First-principles data

Formula, Symmetry, Method, Fraction of exact exchange satisfying Koopmans' condition [%], "Level of the hole's orbital when empty less that when filled, in HSE06 [eV]"
beta-Ga2O3, C2/m, HSE06's form, 35.5, -0.98